First-principles data

crystal  space group  method  maximum longitudinal piezoelectric stress coefficient [C/m²]  maximum longitudinal piezoelectric coefficient d33* [pC/N]  highest shear-mode piezoelectric charge coefficient [pC/N]  magnitude of the piezoelectric charge constant under hydrostatic pressure [pC/N]  maximum longitudinal g coefficient [mV m/N]  highest thickness coupling coefficient k_t² [%]
CdZnTe2  R3m  r2SCAN+rVV10 and r2SCAN  0.03  0.8  1.6  0.1  8.5  0.0